Computed values

Zr₂VAl₃ [P4/mmm, No. 123] by r2SCAN meta-GGA -> cell volume V (Z = 1) 106.4 Å³, volume per atom 17.74 Å³
IrWO₅ [Pm, No. 6] by DFT (PBE) -> cell volume V 93.87 Å³, number of atoms in the cell 7, volume per atom 13.41 Å³
ScGa₂In₃N₆ [C2/m, No. 12] by r2SCAN meta-GGA -> cell volume V 274.1 Å³, number of atoms in the cell 24
SrBaTi2O6 [P4/mmm] by CHGNet 0.3.0 (machine-learned potential) -> cell volume V 127.0 Å³, number of formula units Z 1, volume per atom 12.70 Å³
RbAlSb₂ [P2₁, No. 4] by r²SCAN+rVV10 -> cell volume V (8 atoms) 281.8 Å³
Fe₃Pd [Fm-3m, No. 225] by r2SCAN meta-GGA -> cell volume V (16 atoms) 206.1 Å³
Hf₆MnAs₂ [P-62m, No. 189] by PET-OMat-S (machine-learned potential) -> cell volume V 170.3 Å³, number of atoms in the cell 9
Rb2MnI4 [I4/mmm] by DFT-LDA -> cell volume V (14 atoms) 548.6 Å³, volume per atom 39.18 Å³
CaInAlF₆ [P312, No. 149] by vdW-DF-C09 -> cell volume V 148.8 Å³, number of formula units Z 1
La₂S₂HF [Pmma, No. 51] by PET-MAD-S 1.6+D3(BJ) (machine-learned potential) -> cell volume V 223.4 Å³, number of formula units Z 2
Y₂C₃N₆ [C2/m, No. 12] by WC -> cell volume V 275.5 Å³, number of formula units Z 2
CsGe₄Nb₁₆Te₁₆ [P4/m, No. 83] by r²SCAN+rVV10 -> cell volume V 1064 Å³, number of atoms in the cell 37
Sr₂BiNbO₆ [I4/m, No. 87] by MACE-MPA-0 (machine-learned potential) -> cell volume V (20 atoms) 307.7 Å³
ordered Ga₀.₅Al₀.₅Te [P3m1, No. 156] by PET-MAD-S 1.6+D3(BJ) (machine-learned potential) -> cell volume V (16 atoms) 490.1 Å³, volume per atom 30.63 Å³
Fe5Co4Ni [P4/m] by MACE-MPA-0 (machine-learned potential) -> cell volume V 116.8 Å³, number of atoms in the cell 10
Mg2Bi2O7 [C2/m] by r2SCAN meta-GGA -> cell volume V (Z = 2) 324.3 Å³
Ge₉C [R3m, No. 160] by GFN1-xTB (tight binding) -> cell volume V (hexagonal axes, Z = 3) 661.5 Å³
TaWMoP3 [P3m1] by DFT-LDA -> cell volume V 86.74 Å³, number of atoms in the cell 6
BaCaIn₂N₂ [Imma, No. 74] by PET-OMAD-S (machine-learned potential) -> cell volume V (24 atoms) 500.3 Å³
CsAsH [P-1, No. 2] by r2SCAN meta-GGA -> cell volume V (Z = 2) 177.8 Å³
Ba2GaGeP [P21/m] by r2SCAN meta-GGA -> cell volume V (Z = 2) 324.2 Å³, volume per atom 32.42 Å³
BaYB₂O₆ [R-3, No. 148] by SevenNet-0 (machine-learned potential) -> cell volume V (hexagonal axes, Z = 3) 445.2 Å³, volume per atom 14.84 Å³
Co₃AuNi₄ [Cm, No. 8] by DFT (PBEsol) -> cell volume V (Z = 2) 181.7 Å³, volume per atom 11.36 Å³
Tl₄C₃ [R-3m, No. 166] by DFT (PBE) -> cell volume V (hexagonal axes, 21 atoms) 431.8 Å³